Within r2SCAN, As7Mg6Ni16 in Fm-3m is found to have a unit cell volume (116 atoms) of 1494 Å³.

Within GFN1-xTB (tight binding), In4PAs3 in R3m is found to have a unit cell volume (hexagonal axes) of 664.0 Å³ and a number of formula units Z of 3.